r2SCAN+rVV10 predicts that Rb2AgCrSe4 (No. 70) has a ρλ product along the least favorable axis of 848 ×10⁻¹⁶ Ω m² and a current spin polarisation P of 100 %.

r2SCAN predicts that Co2PdPtSi2 (P4mm) has a ρλ product along the least favorable axis of 14.3 ×10⁻¹⁶ Ω m² and a current spin polarisation P of 7 %.

r2SCAN predicts that Sc2HfFe (No. 62) has a ρλ product along the least favorable axis of 44.5 ×10⁻¹⁶ Ω m².

r2SCAN gives Pd6SiSb2 (No. 189) a ρλ product along the least favorable axis of 21.7 ×10⁻¹⁶ Ω m².

r2SCAN predicts that MgPd3Au2 (No. 65) has a ρλ product along the least favorable axis of 17.3 ×10⁻¹⁶ Ω m².

r2SCAN gives Ni5Si (No. 8) a ρλ product along the least favorable axis of 11.4 ×10⁻¹⁶ Ω m² and a current spin polarisation P of 43 %.

r2SCAN gives Mo8Cr (No. 139) a ρλ product along the least favorable axis of 12.9 ×10⁻¹⁶ Ω m².

r2SCAN gives Ca2Si9B36C (No. 8) a ρλ product along the least favorable axis of 61.1 ×10⁻¹⁶ Ω m².

r2SCAN gives CaNiRu (No. 74) a ρλ product along the least favorable axis of 20.2 ×10⁻¹⁶ Ω m² and a current spin polarisation P of 28 %.

r2SCAN gives LiPa8S17 (No. 12) a ρλ product along the least favorable axis of 411 ×10⁻¹⁶ Ω m² and a current spin polarisation P of 100 %.

r2SCAN gives Ag6S2F (No. 12) a ρλ product along the least favorable axis of 245 ×10⁻¹⁶ Ω m².

r2SCAN gives Ni4Pd5Pt2 (No. 12) a ρλ product along the least favorable axis of 13.1 ×10⁻¹⁶ Ω m² and a current spin polarisation P of 38 %.

r2SCAN predicts that ε-TiH2 (I4/mmm) has a ρλ product along the least favorable axis of 16.2 ×10⁻¹⁶ Ω m².

r2SCAN gives Ca2Rh2ZnAl (No. 72) a ρλ product along the least favorable axis of 31.5 ×10⁻¹⁶ Ω m².

r2SCAN predicts that ScPd5Zn2 (No. 139) has a ρλ product along the least favorable axis of 18.6 ×10⁻¹⁶ Ω m².

r2SCAN predicts that YRhCu4 (No. 65) has a ρλ product along the least favorable axis of 27.8 ×10⁻¹⁶ Ω m².

r2SCAN gives Li3Rh2Ga3 (R3m) a ρλ product along the least favorable axis of 28.6 ×10⁻¹⁶ Ω m².

r2SCAN predicts that Cr4CoIr3 (No. 139) has a ρλ product along the least favorable axis of 15.4 ×10⁻¹⁶ Ω m².

r2SCAN predicts that Ba2Zn4InAl3 (P-4m2) has a ρλ product along the least favorable axis of 18.2 ×10⁻¹⁶ Ω m².

r2SCAN gives Y3Mg3Au2Al (No. 189) a ρλ product along the least favorable axis of 22.7 ×10⁻¹⁶ Ω m².

r2SCAN predicts that Y2PtGa8 (No. 123) has a ρλ product along the least favorable axis of 26.4 ×10⁻¹⁶ Ω m².

r2SCAN predicts that Ca2Cu2Sn3 (No. 12) has a ρλ product along the least favorable axis of 21.7 ×10⁻¹⁶ Ω m².

r2SCAN gives AcRh2Al5 (Immm) a ρλ product along the least favorable axis of 25.2 ×10⁻¹⁶ Ω m².

r2SCAN+rVV10 gives NaLa4Se5 (I4/m) a ρλ product along the least favorable axis of 29.2 ×10⁻¹⁶ Ω m².